Calculated properties

formula & symmetry & method & result \\
\hline
Ag$_{2}$Se$_{2}$O$_{7}$ & P$\bar{1}$, no. 2 & r2SCAN meta-GGA & electron mass (at 19° from c) 0.42 m_e; electron mass (at 19° from [1−11]) 0.43 m_e; electron mass (at 23° from [11−1]) 0.45 m_e \\
BaWN$_{3}$ & P1, no. 1 & r2SCAN meta-GGA & electron mass (at 22° from [10−1]) 0.46 m_e; electron mass (at 6° from a) 1.0 m_e; electron mass (at 3° from the normal to the ac plane) 17 m_e \\
K$_{2}$UO$_{2}$S$_{2}$ & C2/m, no. 12 & r2SCAN meta-GGA & electron mass (along b) 3.2 m_e \\
Na$_{3}$PtRh$_{3}$O$_{8}$ & R$\bar{3}$m, no. 166 & r2SCAN meta-GGA & electron mass (in the ab plane) 1.4 m_e; electron mass (along c) 1.4 m_e \\
PbP$_{6}$N$_{12}$H$_{4}$ & Fmm2, no. 42 & r2SCAN meta-GGA & electron mass (along b) 1.1 m_e; electron mass (along c) 1.7 m_e; electron mass (along a) 7.6 m_e \\
C$_{3}$H$_{5}$N$_{3}$S & P2$_{1}$/c, no. 14 & r²SCAN+rVV10 & electron mass (along b) 3.9 m_e; electron mass (at 5° from a) 4.6 m_e; electron mass (at 5° from the normal to the ab plane) 6.6 m_e \\